DFT results

Within r2SCAN meta-GGA, triclinic K2Sb2TeSe3 (P1, no. 1) is found to have a volume of the conventional unit cell of 284.6 Å³ and a number of atoms in the cell of 8.

Within r2SCAN meta-GGA, HfIr3 (Pm-3m) is found to have a volume of the conventional unit cell of 61.28 Å³ and a number of formula units Z of 1.

tetragonal Y2ScInAs4 (I-4m2, no. 119) was studied in r2SCAN meta-GGA, where its volume of the conventional unit cell (Z = 2) equals 377.1 Å³ and its volume per atom equals 23.57 Å³.

Within r²SCAN+U, Ba4MnO5 (Cmcm) is found to have a volume of the conventional unit cell of 773.6 Å³, a number of atoms in the cell of 40 and a volume per atom of 19.34 Å³.

tetragonal SrLaAlGeO6 (P4/nmm, no. 129) was studied in r2SCAN meta-GGA, where its volume of the conventional unit cell (20 atoms) equals 219.8 Å³.

Within DFT-LDA, cubic Rh3Ga (Pm-3m, no. 221) is found to have a volume of the conventional unit cell of 53.17 Å³ and a number of formula units Z of 1.

monoclinic ScB3S6 (P2_1/c, no. 14) was studied in r²SCAN+rVV10, where its volume of the conventional unit cell (Z = 4) equals 688.8 Å³.

trigonal Ga2AsSb (P3m1, no. 156) was studied in DFT-LDA, where its volume of the conventional unit cell equals 99.80 Å³ and its number of formula units Z equals 1.

orthorhombic AuAg2In2 (Aea2, no. 41) was studied in r2SCAN meta-GGA, where its volume of the conventional unit cell equals 427.2 Å³ and its number of formula units Z equals 4.

monoclinic Ge3Si (Cm, no. 8) was studied in GFN1-xTB (tight binding), where its volume of the conventional unit cell equals 568.6 Å³ and its number of atoms in the cell equals 24.

orthorhombic Hf3NbCN2 (Imm2, no. 44) was studied in r2SCAN meta-GGA, where its volume of the conventional unit cell (14 atoms) equals 183.8 Å³ and its volume per atom equals 13.13 Å³.

Within r²SCAN+rVV10, rhombohedral tin telluride (R-3m, no. 166) is found to have a volume of the conventional unit cell (hexagonal axes) of 403.4 Å³ and a number of atoms in the cell of 12.